[DFT (r2SCAN)] Au₄Sc₄Ba (P4/nmm): largest atomic moment = 0.07 μB, magnetisation = 0.03 T, size of the spin polarisation at Fermi level = 6 %, lead of parallel spins over the best other order = 2 meV per magnetic atom